Simulation summary

Crystal & Space group & Method & Calculated E_gap [eV] \\
\hline
SrCaSi (strontium calcium silicide) & P4/nmm & HSE06 & 0.86 \\